formula; space group; system; functional; remark; result; observed
amorphous Ge0.13As0.31Se0.56; -; -; r2SCAN+rVV10; "a learned potential made the glass; its conductivities tend to be high"; "minimum thermal conductivity at 300 K (Cahill-Pohl model) 0.27 W/m-K; Cahill-Pohl minimum thermal conductivity at high temperature 0.27 W/m-K; v_L 2.24 km/s; transverse acoustic velocity 1.21 km/s"; -
Mg3IrAl3Ge2; P-62m; -; r2SCAN meta-GGA; -; mean ε2 over 800–2500 nm (interband only, no Drude term) 14; -
rhombohedral Bi2Te3; R-3m; -; r2SCAN+rVV10; -; theoretical energy gap 0.70 eV; band gap = 0.15 eV (300 K)
AlScZr; I4mm; (100) surface, film 11.0 angstroms in thickness; MVS; -; near-Fermi-level density of states (DOS, window half-width ≈ 0.2 eV) 0.925 states/eV per atom; -
Na3TaS4; Fdd2; -; r2SCAN meta-GGA; -; theoretical energy gap 3.00 eV; -
La4O8Si; Pnma; substitutional F impurity at the O site (F_O), 8d: 0.0, 0.51, 0.26; r2SCAN with HSE06 band edges; -; "(0/1+) charge transition level above the VBM 4.88 eV; (0/1+) charge transition level below the CBM 0.82 eV; (1-/0) charge transition level above the VBM 5.22 eV; (1-/0) charge transition level below the CBM 0.48 eV"; -
CaPt4Si12; Im-3; -; r2SCAN meta-GGA; -; "V_zz(Ca) 0.00 ×10²¹ V/m²; V_zz(Si) 1.42 ×10²¹ V/m²; (V_xx − V_yy)/V_zz at the Si site 0.63"; -
Sr2Ca(BO3)2; C2/m; -; r2SCAN meta-GGA; -; "mean on-site force constant Φ_ii of Sr 104 N/m; mean on-site force constant Φ_ii of Ca 180 N/m; mean on-site force constant Φ_ii of B 610 N/m; mean on-site force constant Φ_ii of O 292 N/m"; -
CdSTe4Zn4; Imm2; Zn-site vacancy (V_Zn), Wyckoff 4d, x = 0, y = 0.2, z = 0.05, most favourable chemical potentials for this defect; r2SCAN+rVV10 with HSE06 band edges; further charges may be stable; "ΔE_f(q = +3) with the Fermi energy at the VBM 2.25 eV; ΔE_f(q = +2) with the Fermi energy at the VBM 1.88 eV; ΔE_f(q = +1) with the Fermi energy at the VBM 1.95 eV; ΔE_f(q = 0) with the Fermi energy at the VBM 1.95 eV; ΔE_f(q = -1) with the Fermi energy at the VBM 2.15 eV; ΔE_f(q = -2) with the Fermi energy at the VBM 2.66 eV"; -
AgScInAl; Pmmm; +1.5% uniaxial strain along [010], other dimensions held; SCAN+rVV10; -; "near-Fermi-level density of states (DOS, window half-width ≈ 0.2 eV) 0.492 states/eV per atom; ⟨v_F⟩ 6.565 10⁵ m/s; energy difference ΔE with respect to the unstrained lattice 1.453 meV per atom; σ_uniaxial (tensile > 0) 2.247 GPa"; -
inverse perovskite OSnSr3; -; -; r2SCAN+rVV10; -; "direction-averaged coefficient of linear thermal expansion (CLTE) at 300 K 14.6 ×10⁻⁶ K⁻¹; mean CLTE, 300 K to 1000 K 15.2 ×10⁻⁶ K⁻¹; α_L (full QHA, 300 K) 15.7 ×10⁻⁶ K⁻¹; Gruneisen constant at 300 K 1.50; thermal pressure coefficient γ_V at 300 K 2.2 MPa/K; volumetric expansion from zero-point vibrations relative to the static lattice 0.50 % of volume"; -
As2FO4Tl; C2/m; -; r2SCAN meta-GGA; doubtful: it relaxed to a cell whose proportions differ from the given one's by over 8%; atomic volume 13.0 Å³ per atom; -